DFT results

cubic LiVPtZn [F-43m], on the lattice of LiNbPtZn by revM11 -> calculated smallest valence-to-conduction band gap at the same k-point 4.796 eV
zinc-blende BeS [F-43m], +0.75% biaxial strain in the (110) plane by EV93 -> calculated smallest valence-to-conduction band gap at the same k-point 5.705 eV
calcite calcium carbonate [R-3c] by HSE06 -> calculated smallest valence-to-conduction band gap at the same k-point 7.283 eV
Cd3S2Te [Cm] by PBE0-1/3 -> calculated smallest valence-to-conduction band gap at the same k-point 2.586 eV
AsS [C2/c], at 3 GPa by GW (G0W0 from r2SCAN) -> calculated smallest valence-to-conduction band gap at the same k-point 1.892 eV
Ba2LaSbO6 [C2/m], on the lattice of Ba2LaBiO6 by PBEsol+D3 -> calculated smallest valence-to-conduction band gap at the same k-point 3.121 eV
monoclinic Sc6S2Se2Te5 [C2/m], at 1.5 GPa by HSE06+D3 -> calculated smallest valence-to-conduction band gap at the same k-point 1.344 eV
Rb2NaLiSe2 [P-4m2], on the lattice of Rb2NaLiS2 by evGW@r2SCAN -> calculated smallest valence-to-conduction band gap at the same k-point 5.120 eV